La12Ni6Ag (Im-3) / DFT-r2SCAN / formation energy per atom -0.23 eV atom⁻¹
ScZr2Pt9 (P4/mmm) / DFT-r2SCAN / elastic shear modulus 106 GPa / modulus of elasticity in tension 276 GPa / Poisson's ratio ν 0.30 / volumetric mass density 17.1 g cm⁻³ / bulk modulus (K) 234 GPa / A_U 0.34
CsDyS2 (R-3m, No. 166) / r2SCAN+rVV10 (remark: 4f levels left out) / energy above hull (E_hull) 0.0 meV atom⁻¹ / volumetric mass density 5.23 g cm⁻³
InGaZnO4 (P2/m), Li on Zn's site next to a vacancy of Ga, an ordered alloy / DFT-HSE06 (remark: the host may rearrange around Li_Zn–v_Ga(-1); Li_Zn–v_Ga can rearrange into a lower defect; the host may rearrange around v_Ga(0); v_Ga can rearrange into a lower defect) / association energy for Li_Zn′ + V_Ga× -> (Li_Zn–V_Ga)′ (positive if bound) 0.48 eV
Pu2NI3 (C2/m) / r2SCAN+rVV10 / energy above hull (E_hull) 0.0 meV atom⁻¹ / cohesive energy 4.27 eV atom⁻¹ / volumetric mass density 7.78 g cm⁻³ / energy of formation including the spin-orbit interaction -1.479 eV atom⁻¹
BaGeSe3 (Cmce) / r2SCAN+rVV10 / hole mass along the a-axis 0.25 mₑ / hole effective mass along [010] 1.6 mₑ / c-axis hole effective mass 5.1 mₑ
Zn5SSe2Te2 (R3m, No. 160) / PET-OMAD-S+D3(BJ) (machine-learned potential) / cell volume per atom 23.1 Å³/atom
Na3PO3Se (R3c) / r2SCAN shifted to the HSE06 gap / long-wavelength index of refraction 1.73 / ε_inf 3.00 / index of refraction at 589 nm 1.76 / static electronic birefringence 0.127 / optical anisotropy Δn (589 nm) 0.141 / Abbe no. 33
Cs2NaAmBr6 (Fm-3m, No. 225) / r2SCAN+rVV10 / conduction-band effective mass 4.50 mₑ
ordered MgTe0.2Se0.8 (I-4m2, No. 119) / r2SCAN+rVV10 / density of states effective mass for electrons 0.23 mₑ / effective DOS N_c (T = 300 K) 2.7e+18 cm⁻³ / gap to the next-higher conduction band 0.58 eV / hole effective mass 0.75 mₑ / density-of-states mass m_d* for holes 3.5 mₑ / valence-band effective DOS at 300 K 1.6e+20 cm⁻³
ErSbO4 (P2_1/c, No. 14) / DFT-r2SCAN / density of states effective mass for electrons 0.49 mₑ / effective DOS N_c (T = 300 K) 8.6e+18 cm⁻³ / gap to the next-higher conduction band 1.63 eV / hole effective mass 5.2 mₑ / density-of-states mass m_d* for holes 6.8 mₑ / valence-band effective DOS at 300 K 4.5e+20 cm⁻³
NaBaScBr6 (P-31c, No. 163) / r2SCAN+rVV10 / formation energy per atom -2.06 eV atom⁻¹
BiInO3 (R3c, No. 161) / DFT-r2SCAN / energy offset between the first and second valence bands 0.00 eV
Nd2BiO2 (I4/mmm, No. 139) / DFT-r2SCAN (remark: 4f levels left out) / calculated band-gap energy (incl. SOC) 0.00 eV
ZrMoSe4 (P-6m2, No. 187) / rVV10 / elastic constant C44 6.44 GPa / Poisson's ratio ν_H in the Hill approximation 0.312
Al3As2Sb (P63mc), (10-10) surface, 10.7 Å film / r2SCAN+rVV10 (remark: doubtful: it includes the strain energy of another functional's geometry) / γ_surf 0.73 J/m^2
C3H5AuClN (P2_1/m, No. 11) / DFT (LDA) (remark: doubtful) / conduction-band effective mass 2.95 mₑ
SrCaLa2Ru (P4/mmm) / DFT-r2SCAN / EFG V_zz (Sr) -0.42 ×10²¹ V/m² / η_Q(Sr) 0.00 / magnitude of e²qQ/h at the Sr site 3.07 MHz / highest Sr NQR frequency 0.511 MHz / EFG V_zz (Ca) -5.58 ×10²¹ V/m² / η_Q(Ca) 0.00
Ca3AsBr3 (Pm-3m, No. 221) / DFT-r2SCAN / volumetric mass density 3.47 g cm⁻³ / ΔE vs. competing phases 6 meV atom⁻¹ / cohesive energy 3.92 eV atom⁻¹
BaTmFe4O7 (P2_1, No. 4) / r2SCAN+U and HSE06 / frequency ω of the strongest infrared-active mode 344 cm-1 / absolute infrared intensity of the most intense band 864 km/mol / infrared intensity sum 8856 km/mol / highest LO frequency of the IR-active modes 653 cm-1
Zr3Ti3Ta2N2 (Fmmm) / HSEsol / calculated electronic band gap 0.00 eV
PaTcPO (P4/nmm, No. 129) / DFT-r2SCAN / density of states at the Fermi level 0.40 per eV per atom
KCdBrCl2 (Pnma), no spin / r2SCAN+rVV10 / volumetric mass density 3.68 g cm⁻³ / cohesive energy 2.92 eV atom⁻¹
ordered In0.25Al0.75Sb(010) surface (Cm, No. 8), slab thickness = 4.4 Å / HSE12 / calculated electronic band gap 2.16 eV